Simulation summary

[PBEsol+DMFT] Fe2PrSi2 (101) [I4/mmm], 3.6 Å slab: electronic heat capacity coefficient γ = 6.200 mJ/(mol K²)
[PBEsol+DMFT] CoLaSb2 (101) [P4/nmm], 11.9 Å slab: electronic heat capacity coefficient γ = 14.384 mJ/(mol K²)
[PBEsol+DMFT] MoWFe2As4 [Pm]: electronic heat capacity coefficient γ = 82.64 mJ/(mol K²)
[PBEsol+DMFT] Co4Ir3Ti [I4/mmm], at 9 GPa: electronic heat capacity coefficient γ = 131.28 mJ/(mol K²)
[PBEsol+DMFT] O3RuSb [R3c], lattice fixed to that of SbCrO3: electronic heat capacity coefficient γ = 8.820 mJ/(mol K²)
[PBEsol+DMFT] Mg2Rh2Sr (100) [P4/mbm], 3.9 Å slab: electronic heat capacity coefficient γ = 4.090 mJ/(mol K²)
[PBEsol+DMFT] BaFeP (100) [P4/nmm], 11.4 Å slab: electronic heat capacity coefficient γ = 12.567 mJ/(mol K²)
[PBEsol+DMFT] P2RuW [P6_3/mmc]: electronic heat capacity coefficient γ = 5.628 mJ/(mol K²)
[PBEsol+DMFT] Hf2Ru [P4/mmm]: electronic heat capacity coefficient γ = 5.526 mJ/(mol K²)
[PBEsol+DMFT] TaMoN2 [Pmm2]: electronic heat capacity coefficient γ = 4.140 mJ/(mol K²)
[PBEsol+DMFT] FeGaIrTi [F-43m]: electronic heat capacity coefficient γ = 1.100 mJ/(mol K²)
[PBEsol+DMFT] AsCuPbS4 [I-4], I-4 configuration, 33% heteroatomic pairs: electronic heat capacity coefficient γ = 3.031 mJ/(mol K²)